crystal	space group	functional	result
monoclinic InGa$_3$Sb$_4$	Pm	MACE-MPA-0+D3(BJ) (machine-learned potential)	cell volume per atom 30.1 Å3/atom
monoclinic In$_3$SnI$_5$	C2/c	r²SCAN+rVV10	In 5s electron count per atom (filled states) 1.9; normalized first moment of the occupied In 5s projected density of states about the VBM -2.93 eV; In 5p electron count per atom (filled states) 1.1; Sn 5s electron count per atom (filled states) 2.0; normalized first moment of the occupied Sn 5s projected density of states about the VBM -5.64 eV; Sn 5p electron count per atom (filled states) 1.7